Calculated properties

| crystal | space group | case | experiment | functional | result |
|---|---|---|---|---|---|
| CoInSn2 | C2/m | - | - | PET-OMat, harmonic, on a structure that the potential relaxed and DFT didn't | ratio of the lowest phonon gap's upper edge to its lower (1 if there is no gap) by a learned potential 1; zero-point energy by a learned potential 22.5 meV per atom; vibrational entropy at 298 K by a learned potential 164.0 J/(mol K) |
| PdSn4 | Ccce | - | - | a learned potential, harmonic, on a structure that the potential relaxed and DFT didn't | ratio of the lowest phonon gap's upper edge to its lower (1 if there is no gap) by a learned potential 1; zero-point energy by a learned potential 19.4 meV per atom; vibrational entropy at 298 K by a learned potential 222.0 J/(mol K) |
| Na2MgMnF6 | P21/c | - | - | a learned potential, harmonic, on a structure that the potential relaxed and DFT didn't | ratio of the lowest phonon gap's upper edge to its lower (1 if there is no gap) by a learned potential 1; zero-point energy by a learned potential 48.1 meV per atom; vibrational entropy at 298 K by a learned potential 246 J/(mol K) |
| Lu2SiI2 | R-3m | - | - | a learned potential, harmonic, on a structure that the potential relaxed and DFT didn't | ratio of the lowest phonon gap's upper edge to its lower (1 if there is no gap) by a learned potential 1.67; zero-point energy by a learned potential 24.4 meV per atom; vibrational entropy at 298 K by a learned potential 208.5 J/(mol K) |
| Sc6Ru5Ag | Immm | - | - | a learned potential, harmonic, on a structure that the potential relaxed and DFT didn't | ratio of the lowest phonon gap's upper edge to its lower (1 if there is no gap) by a learned potential 1; zero-point energy by a learned potential 33.9 meV per atom; vibrational entropy at 298 K by a learned potential 367 J/(mol K) |
| CuAuSe | Pnma | - | - | PET-MAD, harmonic, on a structure that the potential relaxed and DFT didn't | ratio of the lowest phonon gap's upper edge to its lower (1 if there is no gap) by a learned potential 1.11; zero-point energy by a learned potential 23.3 meV per atom; vibrational entropy at 298 K by a learned potential 129.6 J/(mol K) |
| ScRu3Ge | Pnma | - | - | PET-MAD, harmonic, on a structure that the potential relaxed and DFT didn't | ratio of the lowest phonon gap's upper edge to its lower (1 if there is no gap) by a learned potential 1; zero-point energy by a learned potential 34.2 meV per atom; vibrational entropy at 298 K by a learned potential 151.0 J/(mol K) |
| Fe11CuAl22 | P4/mmm | - | - | a learned potential, harmonic, on a structure that the potential relaxed and DFT didn't | ratio of the lowest phonon gap's upper edge to its lower (1 if there is no gap) by a learned potential 1; zero-point energy by a learned potential 52.2 meV per atom; vibrational entropy at 298 K by a learned potential 714 J/(mol K) |
| BaInO | Pmma | - | - | a learned potential, harmonic, on a structure that the potential relaxed and DFT didn't | ratio of the lowest phonon gap's upper edge to its lower (1 if there is no gap) by a learned potential 1; zero-point energy by a learned potential 25.5 meV per atom; vibrational entropy at 298 K by a learned potential 121.5 J/(mol K) |
| ZnCN2 | R-3m | - | - | a learned potential, harmonic, on a structure that the potential relaxed and DFT didn't | ratio of the lowest phonon gap's upper edge to its lower (1 if there is no gap) by a learned potential 1.46; zero-point energy by a learned potential 101.5 meV per atom; vibrational entropy at 298 K by a learned potential 73.6 J/(mol K) |
| MgRu2O5 | Pmn21 | - | - | PET-OMat, harmonic, on a structure that the potential relaxed and DFT didn't | ratio of the lowest phonon gap's upper edge to its lower (1 if there is no gap) by a learned potential 1; zero-point energy by a learned potential 73.0 meV per atom; vibrational entropy at 298 K by a learned potential 123.2 J/(mol K) |
| Sc2MoO6 | P321 | - | - | a learned potential, harmonic, on a structure that the potential relaxed and DFT didn't | ratio of the lowest phonon gap's upper edge to its lower (1 if there is no gap) by a learned potential 1; zero-point energy by a learned potential 72.1 meV per atom; vibrational entropy at 298 K by a learned potential 153.9 J/(mol K) |
| CaNiN2 | C2/m | - | - | PET-OMat, harmonic, on a structure that the potential relaxed and DFT didn't | ratio of the lowest phonon gap's upper edge to its lower (1 if there is no gap) by a learned potential 1.2; zero-point energy by a learned potential 69.9 meV per atom; vibrational entropy at 298 K by a learned potential 95.2 J/(mol K) |
| LaO | Fm-3m | - | - | PET-MAD, harmonic, on a structure that the potential relaxed and DFT didn't | ratio of the lowest phonon gap's upper edge to its lower (1 if there is no gap) by a learned potential 1.53; zero-point energy by a learned potential 38.3 meV per atom; vibrational entropy at 298 K by a learned potential 58.4 J/(mol K) |
| InCr2BS6 | Pnma | - | - | PET-OMat, harmonic, on a structure that the potential relaxed and DFT didn't | ratio of the lowest phonon gap's upper edge to its lower (1 if there is no gap) by a learned potential 1.05; zero-point energy by a learned potential 49.8 meV per atom; vibrational entropy at 298 K by a learned potential 247 J/(mol K) |
| CdZn4O5 | Cmc21 | - | - | a learned potential, harmonic, on a structure that the potential relaxed and DFT didn't | ratio of the lowest phonon gap's upper edge to its lower (1 if there is no gap) by a learned potential 1.26; zero-point energy by a learned potential 59.3 meV per atom; vibrational entropy at 298 K by a learned potential 224 J/(mol K) |
| Ga2SnO4 | Ama2 | - | - | a learned potential, harmonic, on a structure that the potential relaxed and DFT didn't | ratio of the lowest phonon gap's upper edge to its lower (1 if there is no gap) by a learned potential 1.09; zero-point energy by a learned potential 65.5 meV per atom; vibrational entropy at 298 K by a learned potential 156.1 J/(mol K) |
| CaTiSiO5 | P21/c | element: Ca | standard entropy = 129.2 J/(mol K) (298.15 K) | a learned potential, harmonic, on a structure that the potential relaxed and DFT didn't | ratio of the lowest phonon gap's upper edge to its lower (1 if there is no gap) by a learned potential 1.04; zero-point energy by a learned potential 83.1 meV per atom; vibrational entropy at 298 K by a learned potential 125.6 J/(mol K); mean frequency of Ca's vibrations by a learned potential 206 cm⁻¹; root-mean-square displacement of Ca along one axis at 298 K by a learned potential 0.106 Å |
| Ca15SnC16N32 | R3m | - | - | a learned potential, harmonic, on a structure that the potential relaxed and DFT didn't | ratio of the lowest phonon gap's upper edge to its lower (1 if there is no gap) by a learned potential 1.58; zero-point energy by a learned potential 101.6 meV per atom; vibrational entropy at 298 K by a learned potential 1158 J/(mol K) |
| AlZr3N5 | C2/m | - | - | PET-MAD, harmonic, on a structure that the potential relaxed and DFT didn't | ratio of the lowest phonon gap's upper edge to its lower (1 if there is no gap) by a learned potential 1; zero-point energy by a learned potential 74.0 meV per atom; vibrational entropy at 298 K by a learned potential 147.6 J/(mol K) |
| CaF2 | P6/mmm | - | CaF2 (fluorite, Fm-3m): standard entropy = 68.87 J/(mol K) (298.15 K) | a learned potential, harmonic, on a structure that the potential relaxed and DFT didn't | ratio of the lowest phonon gap's upper edge to its lower (1 if there is no gap) by a learned potential 1; zero-point energy by a learned potential 46.4 meV per atom; vibrational entropy at 298 K by a learned potential 73.2 J/(mol K) |
| GeNbO4 | Cc | - | - | PET-MAD, harmonic, on a structure that the potential relaxed and DFT didn't | ratio of the lowest phonon gap's upper edge to its lower (1 if there is no gap) by a learned potential 1; zero-point energy by a learned potential 68.3 meV per atom; vibrational entropy at 298 K by a learned potential 114.6 J/(mol K) |
| SrMg3In | P4/nmm | - | - | a learned potential, harmonic, on a structure that the potential relaxed and DFT didn't | ratio of the lowest phonon gap's upper edge to its lower (1 if there is no gap) by a learned potential 1; zero-point energy by a learned potential 26.4 meV per atom; vibrational entropy at 298 K by a learned potential 189.5 J/(mol K) |
| Bi4Ta2O11 | P-1 | - | Bi4Ta2O11 (phase not stated): standard entropy = 449.6 J/(mol K) (298.15 K, low-temperature heat capacity) | a learned potential, harmonic, on a structure that the potential relaxed and DFT didn't | ratio of the lowest phonon gap's upper edge to its lower (1 if there is no gap) by a learned potential 1; zero-point energy by a learned potential 55.5 meV per atom; vibrational entropy at 298 K by a learned potential 437 J/(mol K) |